r²SCAN predicts that Ru3Zn (space group Pbcm) has a volume of the conventional unit cell (Z = 4) of 216.8 Å³.
r²SCAN predicts that the La-Ag-Au compound La6Ag2Au (space group P-3m1) has a volume of the conventional unit cell (Z = 1) of 274.1 Å³ and a volume per atom of 30.46 Å³.